DFT results

DFT-PBE run on potassium zirconium selenide (KZrSe2) (R-3m) finished: unit cell volume (hexagonal axes, 12 atoms) = 309.6 Å³
PET-OMAD-S (machine-learned potential) run on SnGe (P3m1) finished: unit cell volume = 228.9 Å³, number of atoms in the cell = 8
optB86b-vdW run on TaZrS3Te (P3m1) finished: unit cell volume = 135.0 Å³, number of atoms in the cell = 6
DFT-r2SCAN run on ZrAu2 intermetallic (I4/mmm) finished: unit cell volume (6 atoms) = 112.5 Å³
DFT-PBEsol run on ordered GaP0.25As0.25Sb0.5 (P3m1) finished: unit cell volume (8 atoms) = 199.1 Å³
r2SCAN+rVV10 run on RbYSe2 (R-3m) finished: unit cell volume (hexagonal axes) = 361.9 Å³, number of formula units Z = 3
DFT-PBE run on TiTaN2 (I41/amd) finished: unit cell volume = 163.3 Å³, number of formula units Z = 4, volume per atom = 10.21 Å³
PET-OMat-S (machine-learned potential) run on Co2Pd2SiGe (P3m1) (remark: doubtful: it relaxed to a cell whose proportions differ from the given one's by over 8%) finished: unit cell volume (6 atoms) = 81.70 Å³
DFT-PBEsol run on sodium lanthanum copper iodide (NaLaCu2I6) (R-3) finished: unit cell volume (hexagonal axes) = 1120 Å³, number of formula units Z = 3, volume per atom = 37.32 Å³
DFT-r2SCAN run on La2Zn5Sn intermetallic (Cmcm) finished: unit cell volume (Z = 4) = 690.9 Å³
WC run on MgPt6Ag intermetallic (Fm-3m) finished: unit cell volume (32 atoms) = 490.1 Å³
DFT-PBEsol run on Au finished: unit cell volume = 68.01 Å³, number of atoms in the cell = 4, volume per atom = 17.00 Å³
DFT-r2SCAN run on Tl2ReNCl4 (P4mm) finished: unit cell volume (Z = 1) = 218.8 Å³, volume per atom = 27.35 Å³
DFT (LDA) run on scandium aluminum nitride (ScAlN2) (Cmmm) finished: unit cell volume = 199.3 Å³, number of formula units Z = 4
DFT-r2SCAN run on normal spinel MgAl2O4 finished: unit cell volume = 528.4 Å³, number of formula units Z = 8
DFT (LDA) run on CoPd5Si3 (I-4m2) finished: unit cell volume = 255.8 Å³, number of formula units Z = 2
LAK run on Cr3Si-type Nb3Al finished: unit cell volume = 144.8 Å³, number of atoms in the cell = 8
PET-MAD-S 1.6 (machine-learned potential) run on Rb2SrSnPbSe4 (Cm) finished: unit cell volume (18 atoms) = 616.8 Å³
optB88-vdW run on titanium iridium germanide (TiIrGe) (P-6m2) finished: unit cell volume = 46.10 Å³, number of atoms in the cell = 3, volume per atom = 15.37 Å³
PET-OMat-S (machine-learned potential) run on Na3SbO4 (P-43n) finished: unit cell volume (16 atoms) = 251.9 Å³
DFT-PBEsol run on cobalt tin arsenide (Co5SnAs2) (Immm) finished: unit cell volume (Z = 2) = 204.6 Å³
DFT-r2SCAN run on Fe4Pt intermetallic (I4/m) finished: unit cell volume (10 atoms) = 126.2 Å³
DFT-r2SCAN run on cesium bismuth niobium oxide (Cs2BiNbO6) (C2/m) finished: unit cell volume (Z = 4) = 750.0 Å³
DFT-PBEsol run on Er3Ni2Bi3 intermetallic (Imm2) finished: unit cell volume = 376.0 Å³, number of atoms in the cell = 16, volume per atom = 23.50 Å³